At the MS-B86bl level, Zn3Ga2 (P-3m1) shows a unit-cell volume (5 atoms) of 87.28 Å³.

According to rev-vdW-DF2, S4Se2V2W (P3m1, No. 156) has a conventional cell volume of 169.1 Å³ and a number of atoms in the cell of 9.

According to revTPSS, CuP2 (P2_1/c, No. 14) has a unit cell volume of 188.0 Å³ and a number of atoms in the cell of 12.

At the DFT-PBE level, Ge5SSeTe3 (Cm) shows a cell volume of 513.8 Å³ and a number of formula units Z of 2.

At the rev-vdW-DF2 level, bcc V shows a unit-cell volume (2 atoms) of 26.38 Å³ and a volume per atom of 13.19 Å³.

At the OFR2 level, Cu2Rb2SeTe (P-6m2, No. 187) shows a unit cell volume (6 atoms) of 166.1 Å³.

At the hybrid DFT (HSE06) level, MgScIr4 (F-43m) shows a unit cell volume of 391.5 Å³ and a number of formula units Z of 4.

At the DFT (r2SCAN) level, CaC2-III (C2/m) shows a cell volume V (Z = 4) of 193.8 Å³.